First-principles data

MgCuAgSiSe₄ in No. 82 by r²SCAN → volume of the unit cell (16 atoms) 375.5 Å³, volume per atom 23.47 Å³
HfNbCrN₃ in No. 12 by r²SCAN (remark: not the ground state) → unit cell volume 255.3 Å³, number of atoms in the cell 24, volume per atom 10.64 Å³
WRu₂Ge in No. 123 by HSE06 → volume of the unit cell 55.47 Å³, number of formula units Z 1
SmHoIn₂O₆ in No. 38 by optB86b-vdW → unit cell volume (20 atoms) 254.2 Å³
WIrO₄ in No. 187 by vdW-DF-C09 → unit-cell volume 69.04 Å³, number of formula units Z 1
RuGa₂ in No. 70 by PBEsol → unit-cell volume (Z = 8) 333.1 Å³
HfIrCoAl in No. 216 by PET-OMat-S (machine-learned potential) → unit cell volume 239.6 Å³, number of formula units Z 4
PbRu₂O₆ in No. 162 by HSE06 → cell volume 120.0 Å³, number of atoms in the cell 9